According to r²SCAN+rVV10, monoclinic C₃H₄BrCdN₃S in P2₁/c has a C44 of 11.6 GPa, a C55 of 6.6 GPa, a C66 of 0.3 GPa, a C15 of 6.2 GPa, a C25 of 3.2 GPa and a C35 of 2.5 GPa. At the BEEF-vdW level, tetragonal Fe₇Sn in I4/mmm shows a cell volume per atom of 12.8 Å³/atom. At the rev-vdW-DF2 level, monoclinic Ga₄In₂SSe₂Te₃ in Cm shows a heat of formation of -0.40 eV atom⁻¹. At the DFT-HSE06 level, triclinic C₉H₁₆DyNaO₉ in P-1 (remark: 4f levels left out) shows a calculated monolayer band gap of 6.52 eV.